DFT results

Ra2BiScO6 [Fm-3m]
functional: r²SCAN
cell volume: 609.6 Å³
number of formula units Z: 4

WSe3 [P4/ncc]
functional: PBEsol
cell volume (16 atoms): 455.1 Å³

Bi2Lu3La3O6 [Cm]
functional: r²SCAN
cell volume V (Z = 2): 558.1 Å³
volume per atom: 19.93 Å³

GaZn3Cu [Cmcm]
functional: PET-MAD-S 1.6 (machine-learned potential)
volume of the conventional unit cell (20 atoms): 286.8 Å³
volume per atom: 14.34 Å³

KPbTlBr6 [P312]
functional: HSE06
unit cell volume: 353.9 Å³
number of atoms in the cell: 9
volume per atom: 39.32 Å³

FeBrCl2 [C2/c]
functional: r2SCAN+U+rVV10
unit cell volume: 425.4 Å³
number of atoms in the cell: 16
volume per atom: 26.59 Å³

Al2SrO4 [P6322]
functional: PBE
conventional cell volume (14 atoms): 201.6 Å³

SnSe2 [R-3m]
functional: vdW-DF-cx
volume of the conventional unit cell (hexagonal axes, Z = 3): 246.5 Å³

HgO [R3m]
functional: PBE
volume of the unit cell (hexagonal axes, Z = 3): 112.2 Å³
volume per atom: 18.71 Å³

Ti2SiGe3 [C2]
functional: r²SCAN
unit cell volume: 184.4 Å³
number of atoms in the cell: 12
volume per atom: 15.36 Å³

HfMgN2 [R-3m]
functional: LDA
cell volume (hexagonal axes): 130.3 Å³
number of atoms in the cell: 12

CoCO3 [R-3c]
functional: PBEsol
cell volume (hexagonal axes): 269.7 Å³
number of atoms in the cell: 30

benitoite-type BaSi4O9
functional: TM
cell volume: 345.0 Å³
number of atoms in the cell: 28

CuZr4 [I4/mmm]
functional: r2SCAN+SOC
volume of the unit cell: 207.7 Å³
number of formula units Z: 2

InGaP2 [P3m1]
functional: PBEsol
unit-cell volume: 90.61 Å³
number of atoms in the cell: 4

SnTa2Se4 [C2/m]
functional: PET-OMat-S (machine-learned potential)
volume of the unit cell: 327.6 Å³
number of formula units Z: 2

NbO2 [P21/c]
functional: SevenNet-0 (machine-learned potential)
unit-cell volume: 145.8 Å³
number of formula units Z: 4
volume per atom: 12.15 Å³

Ga5ScN6 [P3m1]
functional: PET-MAD-S 1.6 (machine-learned potential)
unit cell volume (12 atoms): 142.4 Å³
volume per atom: 11.87 Å³

Mg2MoO5 [Cmcm]
functional: MACE-MPA-0 (machine-learned potential)
unit cell volume (Z = 4): 396.7 Å³

Ni4TiZrHfAs3P [Pm]
functional: MACE-MPA-0 (machine-learned potential)
unit-cell volume: 169.1 Å³
number of atoms in the cell: 11

Mg2SbAsTe4Br2 [Cm]
functional: r²SCAN
conventional cell volume (20 atoms): 629.7 Å³

AlGa3In2N6 [Cm]
functional: MACE-MPA-0 (machine-learned potential)
cell volume V: 308.2 Å³
number of formula units Z: 2

ScSbO3 [R3m]
functional: PBEsol
unit cell volume (hexagonal axes): 218.2 Å³
number of formula units Z: 3

TaCu3Te4 [P-43m]
functional: PET-MAD-S 1.6 (machine-learned potential)
unit cell volume (8 atoms): 211.7 Å³